Task: estimate the hybrid DFT (HSE06) result for p-type conduction in rocksalt NTb.
Answer: (PF/τ)_max (600 K, abs(S) ≥ 100 μV/K) 39 ×10¹⁰ W/(m K² s)

Task: estimate the DFT (r2SCAN) result for LaSc2Zr (No. 160).
Answer: small-sphere absorption in water over the 400–700 nm range 15 μm²/μm³ and small-sphere absorption in water over the 700–1350 nm range 4.5 μm²/μm³

Task: estimate the hybrid DFT (HSE06) result for Al2CaSe4 (No. 125).
Answer: calculated Eg (direct) 3.79 eV and calculated Eg^SOC 3.42 eV

Q: What does DFT (r2SCAN) give for AuCu3Pt2 (No. 123)?
A: The plasma frequency is 6.74 eV, the root-mean-square Fermi velocity is 7.85 ×10⁵ m/s, the resistivity–mean free path product (ρλ) is 8.97 ×10⁻¹⁶ Ω m², the ħω_p,min is 6.28 eV, the largest intraband plasma frequency is 6.96 eV and the ρλ along the most favorable axis is 8.06 ×10⁻¹⁶ Ω m².

Q: What does PET-OMAD-S (machine-learned potential) give for Ag4ScY3 (No. 229)?
A: The shear sound speed (polycrystalline) is 1.995 km s⁻¹ and the Debye temperature ΘD from the average sound velocity is 237.3 K.

Task: estimate the DFT (r2SCAN) result for Ag2BaF8Ir (No. 10).
Answer: ΔE to next VB (same spin) 0.12 eV

Q: What does DFT (r2SCAN) give for MgPtZn2 (No. 139)?
A: The Re(ε) at 633 nm is 3.6 and the imaginary permittivity ε″ at 633 nm is 22.

Task: estimate the r²SCAN+rVV10 result for iridium(111)/β-YF3-structured yttrium fluoride (010).
Answer: interlayer distance at the interface 2.78 Å

Q: What does DFT (r2SCAN) give for Bi6TeO12 (R-3)?
A: The average Bader charge of Bi is 1.96 e, the average Bader charge of Te is 3.42 e and the average Bader charge of O is -1.27 e.

Q: What does DFT (LDA) give for C12H6N2O2S (No. 14)?
A: The me* is 5.60 m₀.

Task: estimate the hybrid DFT (HSE06) result for the silicon self-interstitial (Si_i) in BaO9Si4 (No. 150) (remark: further charges may be stable).
Answer: (-/2-) thermodynamic transition level above the valence band edge 5.32 eV and (-/2-) thermodynamic transition level below the conduction band edge 1.13 eV

Task: estimate the HSE06 + SOC result for p-type conduction in SSe3Zn4 (No. 160).
Answer: (PF/τ)_max (300 K) 3.7 ×10¹⁰ W/(m K² s)

Q: What does r²SCAN+rVV10 give for Br2Mg (No. 164) (temperature: 300 K)?
A: The median MFP of heat-carrying phonons is 17 nm, the median speed of heat-carrying phonons is 2.1 km s⁻¹ and the median lifetime of heat-carrying phonons is 8.2 ps.

Task: estimate the DFT (r2SCAN) result for Ba2In12Pd7 (No. 174).
Answer: indium 5p occupation number per atom 2.1 and band center ε_5p − EF of occupied In states -3.18 eV

Task: estimate the DFT (r2SCAN) result for BaIrSn3 (No. 107).
Answer: modulus of rigidity (G) 35.4 GPa, modulus of elasticity in tension 91.4 GPa, negative ratio of transverse to axial strain 0.29, density ρ 8.54 g/cm3, bulk modulus B 73.3 GPa and A^U 0.11

Q: What does PET-OMat-S (machine-learned potential) give for Zn2Hg3SeTe4 (Immm)?
A: The E_form is -0.07 eV per atom.